Simulation summary

Calculations on Be7Si2O11 [Pna21, No. 33] with DFT (r2SCAN) yield a calculated density of 3.02 g/cm3, an energy relative to competing phases of 63 meV atom⁻¹ and a cohesive energy of the solid of 6.27 eV atom⁻¹.